Calculated properties

TaMo4(105) (space group I4/mmm, no. 139) by r²SCAN => surface energy γ 3.0 J m-2
Ca2OBr2(100) (space group P21/c, no. 14) by r²SCAN => surface energy γ 0.2 J m-2
TbCu3Te3(0001) (space group R-3, no. 148) by r²SCAN => surface energy γ 0.2 J m-2
Th2NiP2 (space group P63/mmc), (10-14) surface, no spin by r²SCAN => surface energy γ 1.5 J m-2
NaGeSb(0001) (space group P63mc, no. 186) by r²SCAN => surface energy γ 0.4 J m-2
24R-carborundum(11-20) (space group R3m, no. 160), SiC-terminated, with SiC beneath by r²SCAN => surface energy γ 3.1 J m-2 [experiment: SiC (phase not stated): mean surface energy 2.8 J/m² (ceramic)]
tetragonal tungsten bronze Ba3Nb5O15(101) by r²SCAN => surface energy γ 1.0 J m-2
half-Heusler MnNiSb(110) by r²SCAN => surface energy γ 1.3 J m-2
Mo3NiPt2(100) (space group Pmmn, no. 59), without spin polarization by r²SCAN => surface energy γ 2.5 J m-2
Ti2N (dititanium nitride) (space group P-31m, no. 162), (10-11) facet, 12.9 Å thick film by LDA (remark: doubtful: it includes the strain energy of another functional's geometry) => surface energy γ 2.7 J m-2
MnFe5Co6(100) (space group Immm, no. 71) by r²SCAN => surface energy γ 2.7 J m-2
SrSn3 (space group R-3m), (0001) surface, ending in Sr over 3 Sn by r²SCAN => surface energy γ 0.3 J m-2
Rb2LiTiCl6 (space group P-3m1), (10-10) surface, 6.0 Å film by HSE12s => surface energy γ 0.1 J m-2
LiScF4 (lithium scandium tetrafluoride) (space group I41/a, no. 88), (001) facet, 5.0 Å thick film by r²SCAN => surface energy γ 0.5 J m-2
hexagonal Mn3Ge(10-10) by r²SCAN => surface energy γ 1.1 J m-2
BeMoO4 (space group P3121), (10-10) surface by r²SCAN => surface energy γ 0.6 J m-2
Y6CN2(20-3) (space group C2/m, no. 12) by r2SCAN+rVV10 => surface energy γ 1.3 J m-2
Tl2HfO3(100) (space group Cmcm, no. 63) by r2SCAN+rVV10 => surface energy γ 0.5 J m-2
FeNi7(331) (space group Fm-3m, no. 225) by r²SCAN => surface energy γ 2.5 J m-2
SrY2Ga2O7(001) (space group I4/mmm, no. 139) by r2SCAN+rVV10 => surface energy γ 1.5 J m-2
SrTi(PO4)2 (space group C2/c), (20-1) surface, ending in half a plane of SrO2 over 2 O by r²SCAN => surface energy γ 0.9 J m-2
LiCa7Mg16F48(201) (space group C2, no. 5) by r²SCAN => surface energy γ 0.6 J m-2
TbScSe2(01-11) (space group P-3m1, no. 164) by r²SCAN => surface energy γ 1.0 J m-2
ZrPtSi (space group P63mc), (10-10) surface, 14.6 Å film by HSE (remark: doubtful: it includes the strain energy of another functional's geometry) => surface energy γ 2.3 J m-2